| Compound | Symmetry | Functional | Interband ε$_{2}$ averaged over 800–2500 nm |
|---|---|---|---|
| Zn$_{2}$Au$_{5}$ | C2/c | DFT-r2SCAN | 53 |
| GaInCu$_{2}$Ni$_{2}$Ti$_{2}$ | P$\bar{4}$m2 | DFT-r2SCAN | 32 |